We ran r2SCAN on GaAl3P2Sb2 (Amm2) and found that its unit cell volume is 393.4 Å³ and its number of atoms in the cell is 16. When Sc3Ni4Ge4 (Immm) is calculated with r2SCAN+rVV10, the unit cell volume (22 atoms) is 325.4 Å³. We ran r2SCAN on MgTiIrAl (#216) and found that its unit cell volume (Z = 4) is 239.9 Å³. When HfCo2 (#227) is calculated with optB88-vdW (remark: doubtful), the cell volume V is 319.0 Å³, the number of formula units Z is 8 and the volume per atom is 13.29 Å³.